Simulation summary

CsCl-type TmTl(111) on top of orthorhombic Ca2Sn(100) was studied in r2SCAN+rVV10 with HSE06 band edges (remark: this method failed a lab check: a barrier's change between two metals on one substrate; 4f levels left out), where its electron barrier equals 0.32 eV and its hole barrier equals 0.06 eV. A platinum atom occupying a gold lattice site in Nb6RhAu [Pm-3, no. 200] (substitution level 1/4) was studied in vdW-DF2 (remark: doubtful: it includes the strain energy of another functional's geometry), where its substitution energy equals -1.30 eV. The (0001) surface of Bi2S3 [R-3m] was studied in DFT-r2SCAN (remark: on (0001), next to Bi and S), where its barrier to splitting gaseous H2 in r2SCAN equals 1.674 eV, its transition-state energy for splitting H2 in r2SCAN equals 1.67 eV and its energy of H2's fragments side by side in r2SCAN equals 1.22 eV. Nb3InB2 [P63/mmc, no. 194] was studied in DFT-r2SCAN, where its states at the Fermi level equals 0.37 per eV per atom. HfPtGe2 [P4/nmm] (on the lattice of HfCoGe2) was studied in DFT-r2SCAN (remark: without LO-TO splitting), where its top optical phonon equals 249 cm⁻¹. BaCa2RhO5 [Immm, no. 71] was studied in DFT-r2SCAN, where its vibrational free energy (50 K) equals 55 meV/atom, its vibrational free energy (100 K) equals 54 meV/atom, its vibrational free energy (200 K) equals 43 meV/atom, its vibrational free energy (298 K) equals 24 meV/atom, its vibrational free energy (600 K) equals -73 meV/atom and its vibrational free energy (1000 K) equals -259 meV/atom. Within r2SCAN+rVV10, InTa2Te4 [Imm2, no. 44] is found to have an electrons per atom (filled shells, In 5s) of 1.8, a band centre from the Fermi level (filled shells, In 5s) of -3.95 eV, an electrons per atom (filled shells, In 5p) of 1.2, an electrons per atom (filled shells, Ta 5d) of 4.2, a band centre from the Fermi level (filled shells, Ta 5d) of -2.28 eV and an electrons per atom (filled shells, Te 5s) of 1.7. Within DFT-r2SCAN, CaPt2AuB [P4mm] is found to have an energy of formation of -0.70 eV per atom. Within DFT-r2SCAN, LuOs2Si2 [I4/mmm] (remark: metallic, and in good metals electrons carry most of the heat) is found to have a bulk over shear modulus of 2.16, a longitudinal sound speed of 4.93 km/s, a transverse sound speed of 2.64 km/s, a mean sound speed of 2.95 km/s, a Debye temperature of 346 K and a minimum lattice thermal conductivity of 0.88 W/(m K). Within DFT-r2SCAN, NaCa2AsO [P4/mmm, no. 123] is found to have an energy above hull of 50 meV/atom, a cohesive energy of 4.06 eV/atom and a density of 3.33 g/cm³. Within B3LYP, CuMg2GaS4 [Pmn21, no. 31] (remark: without LO-TO splitting) is found to have a top optical phonon of 364 cm⁻¹. Ca6AuIn2 [P42/mnm] was studied in DFT-r2SCAN, where its reflectance (450 nm) equals 65 %, its reflectance (550 nm) equals 67 %, its reflectance (633 nm) equals 67 % and its reflectance (650 nm) equals 68 %. Within DFT-r2SCAN, IrGe [Pnma] is found to have an elastic constant (C44) of 72.0 GPa, an elastic constant (C55) of 77.0 GPa and an elastic constant (C66) of 96.9 GPa. Within DFT-r2SCAN, Y6AuP2Se3 [C2/m, no. 12] is found to have an energy of formation of -1.83 eV per atom. Within r2SCAN+rVV10, MnGe6Se8 [R-3] is found to have a bulk over shear modulus of 1.80, a longitudinal sound speed of 3.07 km/s, a transverse sound speed of 1.73 km/s, a mean sound speed of 1.93 km/s, a Debye temperature of 197 K and a minimum lattice thermal conductivity of 0.43 W/(m K). Ba3Cr2MoO9 [P63/mmc] was studied in r2SCAN+U, where its density equals 6.37 g/cm³ and its energy above competing phases equals -40 meV/atom.